Simulation summary

[r2SCAN] YCu₃Ti₄O₁₂ (Im3̄): unit cell volume (40 atoms) = 406.0 Å³, volume per atom = 10.15 Å³
[PBEsol] Sc2RhIr (P4/mmm): volume of the conventional unit cell = 64.76 Å³, number of atoms in the cell = 4
[HSEsol] melilite-type Ca₂MgSi₂O₇: volume of the unit cell (Z = 2) = 299.3 Å³
[r2SCAN] FrAu (Pm3̄m): unit-cell volume (Z = 1) = 81.86 Å³